DFT results

formula & space group & functional & result & experimental value \\
\hline
TlLuO$_2$ & R$\bar{3}$m & HSE06+D3 & calculated least direct gap 2.15 eV; density 10.87 g/cm³; energy above competing phases 95 meV/atom & - \\
Rb$_2$NiP$_2$ & Cmcm & HSE06 & calculated least direct gap 1.99 eV & - \\
KBOS & Ima2 & HSE06 & calculated least direct gap 4.20 eV & - \\
Tl$_2$Cd$_3$Te$_4$ & P4$_2$/nnm & HSE06 & calculated least direct gap 1.03 eV & - \\
low-temperature monoclinic bismuth phosphate & - & HSE06 & calculated least direct gap 5.44 eV & - \\
cesium hexabromobismuthate(III) & P2$_1$/c & HSE06 & calculated least direct gap 4.48 eV & - \\
NaLiS & P4/nmm & r²SCANh & calculated least direct gap 4.47 eV; density 1.97 g/cm³; energy above competing phases -11 meV/atom & - \\
Tc$_5$ZnGa$_3$Si$_6$ & P1 & r2SCAN & calculated least direct gap 0.47 eV & - \\
aluminium oxychloride & Pmmn & HSE06 & calculated least direct gap 7.44 eV & - \\
Sr$_2$NiRhO$_6$ & I4/m & r2SCAN & calculated least direct gap 0.20 eV & - \\
AuAtO2 & C2/m & HSE06 & calculated least direct gap 0.43 eV & - \\
Sr$_2$Sn & Pnma & HSE06 & calculated least direct gap 0.58 eV; density 4.23 g/cm³; energy above competing phases -70 meV/atom & density 4.29 g/cm³ (NiSiTi type, X-ray diffraction) \\